r2SCAN run on InGa3S6 (space group P1) finished: volume of the conventional unit cell (10 atoms) = 228.8 Å³
PBE run on Rb₃Au₃As₂ (space group R3̄m, no. 166) finished: volume of the conventional unit cell (hexagonal axes) = 765.8 Å³, number of atoms in the cell = 24, volume per atom = 31.91 Å³
PET-OMAD-S (machine-learned potential) run on palladium chloride (space group Pa3̄, no. 205) finished: volume of the conventional unit cell (Z = 4) = 220.7 Å³
PET-OMat-S (machine-learned potential) run on Sn2Si3C3 (space group Pm) finished: volume of the conventional unit cell (8 atoms) = 122.1 Å³, volume per atom = 15.26 Å³
r2SCAN+D3(BJ) run on Hf₄TeSe₃H₄I₄ (space group R3m, no. 160) finished: volume of the conventional unit cell (hexagonal axes) = 1017 Å³, number of formula units Z = 3
r2SCAN run on Y2TiNbGe2 (space group P-4m2) finished: volume of the conventional unit cell (Z = 1) = 126.4 Å³
LDA run on GaIn₃N₃As (space group P3m1, no. 156) finished: volume of the conventional unit cell (8 atoms) = 131.5 Å³, volume per atom = 16.44 Å³
vdW-DF-cx run on Ba2Cu2STeSe (space group Cm) finished: volume of the conventional unit cell = 352.4 Å³, number of formula units Z = 2, volume per atom = 25.17 Å³
r2SCAN+rVV10 run on InCrTe₂ (space group R3m, no. 160) finished: volume of the conventional unit cell (hexagonal axes) = 326.0 Å³, number of atoms in the cell = 12
SevenNet-l3i5 (machine-learned potential) run on Cr₃Fe₃Ga₂ (space group Amm2, no. 38) (remark: doubtful: it relaxed to a cell whose proportions differ from the given one's by over 8%) finished: volume of the conventional unit cell = 192.4 Å³, number of atoms in the cell = 16
PET-MAD-S 1.6 (machine-learned potential) run on LuMoO₄F (space group P1̄, no. 2) finished: volume of the conventional unit cell = 220.9 Å³, number of formula units Z = 2, volume per atom = 15.78 Å³
EAM (force field) run on Pd₃Al₅ (space group Pmmm, no. 47) (remark: doubtful: it relaxed to a cell whose proportions differ from the given one's by over 8%) finished: volume of the conventional unit cell (Z = 1) = 126.9 Å³
r2SCAN run on Ni₂TlSe₂ (space group I4/mmm, no. 139) finished: volume of the conventional unit cell (10 atoms) = 201.2 Å³
HSE06 run on CaMgSe₂ (space group Amm2, no. 38) finished: volume of the conventional unit cell = 677.0 Å³, number of atoms in the cell = 24
PET-OMAD-S (machine-learned potential) run on niobium monocarbide (space group P6̄2m, no. 189) finished: volume of the conventional unit cell = 71.83 Å³, number of formula units Z = 3, volume per atom = 11.97 Å³
r2SCAN50 run on TeSe₃O (space group P1, no. 1) finished: volume of the conventional unit cell (Z = 2) = 282.4 Å³